Calculated properties

Within r2SCAN, orthorhombic Sr2Pd3In5 (Cmc2_1) is found to have a Sr 4d partial density of states at the Fermi level per eV per Sr atom of 0.43, a Pd 4d partial density of states at the Fermi level per eV per Pd atom of 0.21, an In 5s partial density of states at the Fermi level per eV per In atom of 0.070 and an In 5p partial density of states at the Fermi level per eV per In atom of 0.53. Within MACE-MPA-0 (machine-learned potential), tetragonal NaLaTi2O6 (P4/mmm) (under uniaxial strain of -0.8% in the [110] direction) is found to have a ΔE vs. the undeformed cell of 0.599 meV/atom and a longitudinal stress in uniaxial tension (+) or compression (−) of -2.007 GPa. Within SevenNet-l3i5 (machine-learned potential), trigonal CsKTeF6 (P312) is found to have an E_form of -2.5 eV/atom. Within r2SCAN, hexagonal Ti6GaSn2 (P-62m) is found to have a maximum sphere-projected spin moment of 0.58 Bohr magnetons. P replacing Si (PSi) in orthorhombic Cu2SiS3 (Cmc2_1) (in the growth limit that most favours this defect) was studied in r2SCAN with HSE06 band edges, where its formation energy (E_F = E_g/2) equals 1.88 eV. amorphous Si87Y8B5 oxide was studied in r2SCAN+rVV10 (remark: a learned potential made the glass), where its density equals 2.464 g/cm^3, its Young modulus equals 63.634 GPa, its average cation CN equals 4.044, its bond length (mean) equals 1.675 Å and its formation energy per atom equals -2.993 eV/atom. Within r2SCAN+rVV10, orthorhombic CsRb2AgS2 (Pnnm) is found to have a mean atomic volume of 34 Å³/atom. Within r2SCAN+rVV10, rhombohedral RbInI2 (R-3m) is found to have a mean Bader atomic volume of rubidium of 30.3 Å3, a mean Bader atomic volume of indium of 33.6 Å3 and a mean Bader atomic volume of iodine of 57.6 Å3. Within B1WC, monoclinic Ga2S2Te (Cc) is found to have a calculated direct gap E_g,dir of 2.677 eV. double perovskite Sr2YRuO6 was studied in r2SCAN, where its n(Y 4d) per atom summed over filled states equals 1.3, its DOS-weighted average of E − E_VBM over occupied Y 4d states equals -3.03 eV, its n(Ru 4d) per atom summed over filled states equals 5.5, its DOS-weighted average of E − E_VBM over occupied Ru 4d states equals -4.18 eV, its n(O 2p) per atom summed over filled states equals 5.0 and its DOS-weighted average of E − E_VBM over occupied O 2p states equals -2.51 eV. Within r2SCAN, Nd12Re5C15 (P-62m) is found to have a mean net atomic charge of Nd from Bader analysis of 1.65 e, a mean net atomic charge of Re from Bader analysis of 0.31 e and a mean net atomic charge of C from Bader analysis of -1.43 e. Within r2SCAN+rVV10, K4ThPu3S8 (R-3m) is found to have a J_s of 0.43 T and a spin polarization at E_F of 100 %. Within r2SCAN, MnNi4Pt (F-43m) is found to have a free-carrier plasma energy without interband screening of 4.79 eV, a −ε_1/ε_2 at 633 nm of 0.18, a solar absorptance at zero transmittance of 35 %, a T_lum (film thickness 10 nm) of 21 % and an average interband dielectric loss factor ε″ over the 800–2500 nm band of 42. Within r2SCAN, Ta5Nb5Ir2 (C2/m) is found to have a reflectance at a wavelength of 450 nm of 58 %, a reflectance at a wavelength of 550 nm of 61 %, a reflectance at a wavelength of 633 nm of 65 % and a reflectance at a wavelength of 650 nm of 65 %. Ag2Zn3 (P-3m1) was studied in PET-MAD-S 1.6 (machine-learned potential), where its elastic constant C44 equals 13.04 GPa, its ν_H equals 0.383, its v_L (polycrystal) equals 3.677 km s⁻¹, its S-wave velocity of the polycrystalline material equals 1.603 km s⁻¹ and its elastic-constant Debye temperature T_D equals 208.5 K. Within r2SCAN+U, monoclinic K3MnF6 (P2_1/c) is found to have an E_hull of 0.0 meV/atom and a density of 2.88 g/cm^3. A neutral missing Ca atom (VCa) in tetragonal CaPdF4 (I4/mcm) (Ca-rich) was studied in r2SCAN, where its formation energy without structural relaxation equals 11.18 eV and its change in total magnetic moment equals 2 Bohr magnetons. orthorhombic SmNi4Si (Cmmm) was studied in r2SCAN, where its bandwidth of hyperbolic dispersion equals 0.00 eV and its average interband dielectric loss factor ε″ over the 800–2500 nm band equals 49. trigonal Sr6RhAg (P-31c) was studied in r2SCAN, where its mean atomic volume equals 44 Å³/atom. tetragonal LaIrGe3 (I4mm) was studied in r2SCAN, where its a-axis resistivity at 300 K equals 29 uOhm cm and its c-axis resistivity at 300 K equals 21 uOhm cm. Within r2SCAN, orthorhombic Nb3Ru5 (Cmmm) is found to have a reflectance at a wavelength of 450 nm of 63 %, a reflectance at a wavelength of 550 nm of 62 %, a reflectance at a wavelength of 633 nm of 59 % and a reflectance at a wavelength of 650 nm of 59 %. monoclinic Zr7P4 (C2/m) was studied in r2SCAN, where its bulk modulus equals 144 GPa. Within r2SCAN, CrRh6Al (P4/mmm) is found to have a shear modulus of 123 GPa, a Young modulus of 316 GPa, a Poisson's ratio ν of 0.28, a density of 10.7 g/cm^3, a bulk modulus of 238 GPa and a universal anisotropy index A^U of 0.87. Within r2SCAN with HSE06 band edges, an In antisite on the S site (InS) in rhombohedral ScInS2 (R-3m) (remark: further charges may be stable) is found to have a zero-phonon line (ZPL) for hole capture at q = +2 of 0.48 eV, a Franck-Condon shift d_FC for capture of a hole by a center of charge +2 of 0.38 eV, a mean phonon energy ħω for hole capture at q = +2 of 20 meV, a lower-bound estimate of the Huang–Rhys parameter S for hole trapping in charge state +2 of 19.0 and a classical NMP hole-capture barrier (initial charge state +2) of 0.01 eV. PdAu4In2 (Cmmm) was studied in r2SCAN, where its bulk modulus equals 118 GPa. Within r2SCAN+U, tetragonal Ba2MnTaO6 (I4/mmm) (600 K) is found to have a size of cubic forces relative to harmonic forces in per cent for classical thermal motion of 21, a percent of heat-carrying phonon scattering due to four-phonon processes of 13 and a percentage of lattice thermal conductivity from wave-like tunnelling of 14. hexagonal ZrNi3(0001) on a hexagonal WSe2(0001) substrate was studied in r2SCAN+rVV10 with HSE06 band edges (remark: this method failed a lab check: a barrier's change between two metals on one substrate), where its Φ_Bn equals 0.613 eV and its Φ_Bp equals 0.802 eV. Within r2SCAN, W2RhB2 (Immm) is found to have a CIELAB lightness of 81, a CIELAB red-green coordinate a* of 1, a b* value of 3 and a CIELAB chroma C* of 4. Electrons in tetragonal Na2HgO2 (I4/mmm) was studied in HSE06 with spin–orbit coupling, where its Seebeck coefficient S at T = 300 K and doping concentration 1e+18 cm⁻³ equals -607 μV/K, its Seebeck coefficient S at T = 300 K and doping concentration 1e+19 cm⁻³ equals -408 μV/K, its Seebeck coefficient S at T = 300 K and doping concentration 1e+20 cm⁻³ equals -212 μV/K and its Seebeck coefficient S at T = 300 K and doping concentration 1e+21 cm⁻³ equals -45 μV/K. hexagonal CHF3 (P6_3) (pressurized to 3 GPa) was studied in SCAN, where its electron effective mass m* equals 3.95 m_0. Within r2SCAN, orthorhombic Sc5TiRh6 (Cmmm) is found to have a real part of the relative permittivity at 633 nm of -3.6 and an imaginary part of the relative permittivity at 633 nm of 12. Within r2SCAN, orthorhombic ordered CaMgSi0.5Ge0.5 (Pmc2_1) is found to have a mean atomic volume of 23 Å³/atom.